r²SCAN run on ordered Zr2.5Ti0.5N in Pmma, no. 51 finished: unit-cell volume (80 atoms) = 1394 Å³
TM run on Mo6 Nb2 Ti1 in P-31m, no. 162 finished: unit-cell volume = 144.3 Å³, number of atoms in the cell = 9
r²SCAN run on Ni1 O2 Zn1 in Pmmm, no. 47 finished: unit-cell volume (Z = 1) = 37.45 Å³
r2SCAN+rVV10 run on Hg1 S2 Ta1 in R-3m, no. 166 finished: unit-cell volume (hexagonal axes) = 256.9 Å³, number of formula units Z = 3
PET-OMat-S (machine-learned potential) run on ordered Hg0.25Cd0.75S0.5Te0.5 in P3m1, no. 156 finished: unit-cell volume (8 atoms) = 249.8 Å³, volume per atom = 31.22 Å³
PBE+D3(BJ) run on B5 N6 Sc1 in Amm2, no. 38 finished: unit-cell volume = 240.4 Å³, number of formula units Z = 2
GGA-PBEsol run on AlB2-type zirconium boride finished: unit-cell volume (3 atoms) = 30.27 Å³
PBE+U run on Co1 Cr1 Cu1 O4 in Cmcm, no. 63 finished: unit-cell volume (28 atoms) = 313.9 Å³, volume per atom = 11.21 Å³
r2SCAN+D4 run on Al1 As1 In1 P1 in Pmm2, no. 25 finished: unit-cell volume = 95.67 Å³, number of formula units Z = 1
r2SCAN+U run on KCoO2 in P3121 finished: unit-cell volume = 185.5 Å³, number of formula units Z = 3
HSE run on BaMg2O3 in Cmc21 finished: unit-cell volume = 361.7 Å³, number of atoms in the cell = 24, volume per atom = 15.07 Å³
GGA-PBEsol run on Br1 Ge1 I2 Tl1 in Cm, no. 8 finished: unit-cell volume (Z = 2) = 388.5 Å³
r²SCAN run on Fe4 Sc1 Si2 in Pnnm, no. 58 finished: unit-cell volume (Z = 2) = 184.5 Å³
r2SCAN+rVV10 run on Al1 As3 In2 in Pmn21, no. 31 finished: unit-cell volume (12 atoms) = 313.9 Å³
r²SCAN run on Ba1 Hf1 O8 Rb2 Si2 in P-3m1, no. 164 finished: unit-cell volume (14 atoms) = 207.2 Å³, volume per atom = 14.80 Å³
vdW-DF2 run on Au1 F1 Rb2 in R-3m, no. 166 finished: unit-cell volume (hexagonal axes, 12 atoms) = 389.4 Å³